{"formula": "K2TlAc3Se6", "sg": "C2/m, no. 12", "xc": "G0W0 with the Bethe-Salpeter equation (from r2SCAN)", "lowest direct exciton energy (G0W0+BSE) [eV]": 3.57, "calculated electron–hole binding energy counted in the optical gap E_opt [eV]": 0.26}
{"formula": "1T-zirconium(IV) sulfide", "xc": "r2SCAN", "total (electronic + ionic) dielectric constant": 29.8, "experiment": "static permittivity = 34.5 (CdI2 type, in the basal plane, 298 K, infrared reflectance)"}
{"formula": "cubic GeTiO3", "xc": "optB86b-vdW", "remark": "doubtful", "orientationally averaged effective hole mass (harmonic average) [m0]": 1.504}
{"formula": "ZrIBr", "sg": "Pnma, no. 62", "xc": "HSE06", "calculated band gap Eg [eV]": 0.90}